Simulation summary

compound	space group	theory	result
FePd6Au	P4/mmm	DFT-r2SCAN	nearest neighbours (Fe–Pd) 2.70 Å; nearest neighbours (Pd–Pd) 2.70 Å; nearest neighbours (Pd–Au) 2.77 Å
HgAlBr4	P-1	r2SCAN+rVV10	nearest neighbours (Al–Br) 2.29 Å; nearest neighbours (Hg–Hg) 2.58 Å
OsI2Cl8	C2/m	r2SCAN+rVV10	nearest neighbours (Os–Cl) 2.29 Å; nearest neighbours (I–Cl) 2.36 Å
Sr2InSbO6	Fm-3m	DFT-r2SCAN	nearest neighbours (Sb–O) 1.96 Å; nearest neighbours (In–O) 2.11 Å; nearest neighbours (Sr–O) 2.88 Å
Li2CaZnF6	R3	DFT-r2SCAN	nearest neighbours (Li–F) 1.90 Å; nearest neighbours (Zn–F) 2.01 Å; nearest neighbours (Ca–F) 2.21 Å
YCuZn2	Cmcm	DFT-r2SCAN	nearest neighbours (Cu–Zn) 2.53 Å; nearest neighbours (Y–Cu) 2.77 Å
Ba3V2S8	R-3m	r2SCAN+rVV10	nearest neighbours (V–S) 2.13 Å; nearest neighbours (Ba–S) 3.06 Å
C6H3Li2N3O7	P21	r2SCAN+rVV10	nearest neighbours (C–H) 1.08 Å; nearest neighbours (O–H) 1.13 Å; nearest neighbours (C–O) 1.23 Å; nearest neighbours (O–N) 1.24 Å; nearest neighbours (C–N) 1.32 Å; nearest neighbours (Li–O) 1.96 Å
LuCuSn	P63mc	DFT-r2SCAN	nearest neighbours (Cu–Sn) 2.67 Å; nearest neighbours (Lu–Cu) 2.84 Å
C8H16N2O6	P21/c	r2SCAN+rVV10	nearest neighbours (H–O) 0.98 Å; nearest neighbours (H–N) 1.04 Å; nearest neighbours (C–H) 1.09 Å; nearest neighbours (C–O) 1.25 Å
Sr2Y2Bi2P	I4/mmm	r2SCAN+rVV10	nearest neighbours (Y–P) 2.62 Å; nearest neighbours (Sr–P) 2.98 Å; nearest neighbours (Sr–Bi) 3.39 Å
Sr3Hf2TiO9	P-3m1	DFT-r2SCAN	nearest neighbours (Ti–O) 1.96 Å; nearest neighbours (Hf–O) 2.05 Å; nearest neighbours (Sr–O) 2.83 Å